[DFT (r2SCAN)] LaNi2B2 (C2/c): total spin moment = 0.00 μB/formula unit
[DFT-LDA] intermetallic Mn2W (I4/mmm) (remark: another spin order may be lower): total spin moment = 2.88 μB/formula unit